Calculated properties

Q: What does r²SCAN+rVV10 give for olivine-type CaYbInS4 (at 300 kelvin)?
A: The median free path (heat carriers) is 81 nm, the median speed (heat carriers) is 1.9 km/s and the median lifetime (heat carriers) is 34 ps.